First-principles data

MACE-MPA-0 (machine-learned potential) gives CsBiO2 [#99] a unit cell volume of 98.66 Å³, a number of atoms in the cell of 4 and a volume per atom of 24.66 Å³.

r2SCAN gives La6AlSb2 [#189] a unit cell volume (9 atoms) of 293.7 Å³.